Calculated properties

[AM05] C1 Zn2 (Fm3̄m): unit-cell volume (12 atoms) = 135.1 Å³
[SevenNet-0+D3(BJ) (machine-learned potential)] Cd1 Mg1 Te4 Zn2 (Cm): unit cell volume = 493.5 Å³, number of formula units Z = 2